Simulation summary

Formula & Symmetry & Case & Theory & Result & measured \\
\hline
LiEuP$_4$O$_{12}$ & #15 & - & r2SCAN & S$_{vib}$(50 K) 22 J/(mol K); S$_{vib}$(100 K) 76 J/(mol K); S$_{vib}$(200 K) 187 J/(mol K); S$_{vib}$(298 K) 286 J/(mol K); S$_{vib}$(600 K) 520 J/(mol K); S$_{vib}$(1000 K) 727 J/(mol K) & - \\
NiAl2 & I4/mcm & - & PBEsol+DMFT & Sommerfeld constant 2.850 mJ/(mol K²) & - \\
Ca$_2$AgAl$_7$ & #115 & - & r2SCAN & energy above the hull (EAH) 28 meV atom⁻¹; cohesive energy 3.47 eV/atom; electronic density of states at the Fermi level N(E$_F$) 0.22 per eV per atom; bare Sommerfeld coefficient 5.2 mJ/(mol K²); volumetric mass density 3.02 g/cm3 & - \\
Heusler YCu$_2$In & #225 & - & PET-OMAD-S (machine-learned potential) & lowest optical phonon frequency at Γ (imaginary shown as negative) 107.8 cm-1; directionally averaged linear coefficient of thermal expansion (CTE) at 300 K 17.39 ppm/°C; Grüneisen parameter at 300 K 2.054; isobaric heat capacity C$_p$ at T = 300 K 99.68 J/(mol K); S(298.15 K) 161.00 J/(mol K) & - \\
RhGe2 & Pnnm & - & PBEsol+DMFT & Sommerfeld constant 2.832 mJ/(mol K²) & - \\
Rb$_2$SrTlSb$_2$ & #26 & - & r2SCAN+rVV10 & energy above the hull (EAH) 32 meV atom⁻¹; cohesive energy 2.58 eV/atom; electronic density of states at the Fermi level N(E$_F$) 0.16 per eV per atom; bare Sommerfeld coefficient 2.28 mJ/(mol K²); volumetric mass density 5.32 g/cm3; formation energy with SOC -0.660 eV/atom & - \\
La2Ni2Zn & C2/c & - & r2SCAN & energy above the hull (EAH) 0.0 meV atom⁻¹; cohesive energy 4.05 eV/atom; electronic density of states at the Fermi level N(E$_F$) 0.66 per eV per atom; bare Sommerfeld coefficient 7.75 mJ/(mol K²); volumetric mass density 7.52 g/cm3 & - \\
ScVB$_4$ & #191 & - & PBEsol & S(298.15 K) 60.00 J/(mol K) & - \\
Co$_4$ZnGaN$_2$ & #187 & - & PBEsol+DMFT & Sommerfeld constant 13.400 mJ/(mol K²) & - \\
La$_2$Rh$_3$ & #64 & - & r2SCAN & energy above the hull (EAH) 79 meV atom⁻¹; cohesive energy 5.52 eV/atom; electronic density of states at the Fermi level N(E$_F$) 0.90 per eV per atom; bare Sommerfeld coefficient 10.60 mJ/(mol K²); volumetric mass density 9.16 g/cm3 & - \\
MgNi$_9$Al$_2$ & #123 & - & r2SCAN & energy above the hull (EAH) 32 meV atom⁻¹; cohesive energy 4.52 eV/atom; electronic density of states at the Fermi level N(E$_F$) 0.49 per eV per atom; bare Sommerfeld coefficient 14.0 mJ/(mol K²); volumetric mass density 7.49 g/cm3 & - \\
V2CAs & P63/mmc & - & PBEsol+DMFT at 600 K with a fixed double counting, paramagnetic & paramagnetic DMFT band gap 0.0 eV; mass enhancement m*/m from DFT+DMFT 1.23; DMFT electronic specific heat coefficient per formula unit 8.5 mJ/(mol K²); largest unscreened (instantaneous) local moment along one axis within DMFT 1.79 μB; largest PM-state long-lived site magnetic moment along one axis calculated with DMFT 0.14 μB & band gap 0 eV (MAX phase, a metal, no gap), Sommerfeld coefficient 11.68 mJ/(mol K²) (MAX phase, low-temperature heat capacity) \\
MnCu$_3$Zn$_6$ & #11 & - & r2SCAN & energy above the hull (EAH) 37 meV atom⁻¹; cohesive energy 2.46 eV/atom; electronic density of states at the Fermi level N(E$_F$) 0.27 per eV per atom; bare Sommerfeld coefficient 6.4 mJ/(mol K²); volumetric mass density 8.10 g/cm3 & - \\
ScZrAs2 & R-3m & - & r2SCAN & energy above the hull (EAH) 14 meV atom⁻¹; cohesive energy 5.32 eV/atom; electronic density of states at the Fermi level N(E$_F$) 0.43 per eV per atom; bare Sommerfeld coefficient 4.08 mJ/(mol K²); volumetric mass density 5.84 g/cm3 & - \\
Sc$_3$Hf$_2$Cu$_3$ & #71 & - & r2SCAN & energy above the hull (EAH) 50 meV atom⁻¹; cohesive energy 4.71 eV/atom; electronic density of states at the Fermi level N(E$_F$) 0.91 per eV per atom; bare Sommerfeld coefficient 17.04 mJ/(mol K²); volumetric mass density 7.68 g/cm3; formation energy with SOC -0.154 eV/atom & - \\
Co4PtAl5 & P4/mmm & - & PBEsol+DMFT & Sommerfeld constant 8.74 mJ/(mol K²) & - \\
Ta$_2$Nb$_3$Fe & #8 & - & PBEsol+DMFT & Sommerfeld constant 13.212 mJ/(mol K²) & - \\
Mn$_{23}$C$_6$ & #225 & - & r2SCAN & S$_{vib}$(50 K) 23 J/(mol K); S$_{vib}$(100 K) 139 J/(mol K); S$_{vib}$(200 K) 423 J/(mol K); S$_{vib}$(298 K) 652 J/(mol K); S$_{vib}$(600 K) 1116 J/(mol K); S$_{vib}$(1000 K) 1476 J/(mol K) & - \\
Sc$_2$HfTaN$_4$ & #10 & - & r2SCAN & energy above the hull (EAH) 80 meV atom⁻¹; cohesive energy 7.10 eV/atom; electronic density of states at the Fermi level N(E$_F$) 0.29 per eV per atom; bare Sommerfeld coefficient 5.52 mJ/(mol K²); volumetric mass density 9.43 g/cm3; formation energy with SOC -1.905 eV/atom & - \\
Ba$_2$AuZnN & #11 & - & r2SCAN+rVV10 & energy above the hull (EAH) 53 meV atom⁻¹; cohesive energy 3.55 eV/atom; electronic density of states at the Fermi level N(E$_F$) 0.58 per eV per atom; bare Sommerfeld coefficient 6.85 mJ/(mol K²); volumetric mass density 7.07 g/cm3; formation energy with SOC -0.601 eV/atom & - \\
Sr$_3$HgHf$_2$Zr$_2$O$_{12}$ & #1 & element: Hg & r2SCAN, harmonic & upper edge divided by lower edge of the lowest-frequency gap in the r2SCAN phonon spectrum (set to 1 without a gap) 1.17; zero-point energy (ZPE) calculated with r2SCAN 55.0 meV atom⁻¹; r2SCAN vibrational entropy at 298 K 486 J/(mol K); mean vibration frequency of mercury atoms with the r²SCAN meta-GGA 68 cm-1; mean force constant of Hg (r2SCAN) 86 N/m; 1D u$_{rms}$(Hg) at 0 K (r2SCAN) 0.0404 angstrom & - \\
TiCoCu & I4mm & at 7.5 GPa & PBEsol+DMFT & Sommerfeld constant 9.156 mJ/(mol K²) & - \\
U3O8 & Cmcm & - & r2SCAN+U & molar heat capacity at constant volume at 50 K 46 J/(mol K); molar heat capacity at constant volume at 100 K 114 J/(mol K); molar heat capacity at constant volume at 200 K 191 J/(mol K); molar heat capacity at constant volume at 298 K 226 J/(mol K); molar heat capacity at constant volume at 600 K 260 J/(mol K); molar heat capacity at constant volume at 1000 K 268 J/(mol K) & U3O8 (alpha): heat capacity 238.36 J/(mol K) (298 K) \\
PtCu$_4$Au$_4$ & #139 & - & r2SCAN & energy above the hull (EAH) 28 meV atom⁻¹; cohesive energy 3.95 eV/atom; electronic density of states at the Fermi level N(E$_F$) 0.24 per eV per atom; bare Sommerfeld coefficient 5.13 mJ/(mol K²); volumetric mass density 15.51 g/cm3; formation energy with SOC -0.068 eV/atom & - \\
Ba4Sr5Ca3 & P-1 & - & r2SCAN & energy above the hull (EAH) 0.0 meV atom⁻¹; cohesive energy 1.96 eV/atom; electronic density of states at the Fermi level N(E$_F$) 0.45 per eV per atom; bare Sommerfeld coefficient 12.8 mJ/(mol K²); volumetric mass density 2.73 g/cm3 & - \\
TaVPd10 & C2/m & - & PBEsol+DMFT & Sommerfeld constant 56.26 mJ/(mol K²) & - \\
Sc$_6$Ga$_2$C & #225 & - & PBEsol & lowest optical phonon frequency at Γ (imaginary shown as negative) 73.98 cm-1; directionally averaged linear coefficient of thermal expansion (CTE) at 300 K 11.01 ppm/°C; Grüneisen parameter at 300 K 1.327; isobaric heat capacity C$_p$ at T = 300 K 208.08 J/(mol K); S(298.15 K) 264.60 J/(mol K) & - \\
PdNi$_2$In & #123 & -1% biaxial strain in the (001) plane & PBEsol+DMFT & Sommerfeld constant 28.272 mJ/(mol K²) & - \\
Pd$_3$Zn$_3$Al$_2$ & #189 & - & r2SCAN & energy above the hull (EAH) 77 meV atom⁻¹; cohesive energy 3.56 eV/atom; electronic density of states at the Fermi level N(E$_F$) 0.24 per eV per atom; bare Sommerfeld coefficient 4.56 mJ/(mol K²); volumetric mass density 8.13 g/cm3 & - \\
HfP$_2$S$_6$ & #43 & - & r2SCAN+rVV10 & S$_{vib}$(50 K) 36.0 J/(mol K); S$_{vib}$(100 K) 88.2 J/(mol K); S$_{vib}$(200 K) 180.0 J/(mol K); S$_{vib}$(298 K) 250.2 J/(mol K); S$_{vib}$(600 K) 392.4 J/(mol K); S$_{vib}$(1000 K) 503.1 J/(mol K) & - \\
B19 TiPt & #51 & - & PBEsol+DMFT & Sommerfeld constant 5.752 mJ/(mol K²) & - \\
cubic Laves phase CaNi$_2$ & - & - & PBEsol, quasi-harmonic to first order, at constant pressure, with the electrons' part, if any & C$_p$ at 300 K (PBEsol) 73.5 J/(mol K) & - \\